| Compound | Space group | Method | Result |
|---|---|---|---|
| LiAgIn2Se4 | I-4 | r2SCAN | volume of the conventional unit cell 435.3 Å³; number of atoms in the cell 16; volume per atom 27.21 Å³ |
| ZnAl2GeN4 | I-42m | r2SCAN+rVV10 | volume of the conventional unit cell (16 atoms) 173.0 Å³ |
| Mg4Mo2N | I4/mmm | r2SCAN | volume of the conventional unit cell 241.8 Å³; number of atoms in the cell 14 |
| A15 niobium-germanium | - | MS2 | volume of the conventional unit cell (8 atoms) 134.2 Å³ |
| gahnite (zinc aluminate) | - | revPBE | volume of the conventional unit cell 555.8 Å³; number of atoms in the cell 56 |
| In3Ga3Al2As8 | P3m1 | GFN1-xTB (tight binding) | volume of the conventional unit cell 386.2 Å³; number of formula units Z 1 |
| AgAuGa2S8 | P-1 | PBEsol | volume of the conventional unit cell 221.6 Å³; number of formula units Z 1 |
| LiNiFeV2O8 | P1 | r2SCAN+U | volume of the conventional unit cell (Z = 1) 145.7 Å³ |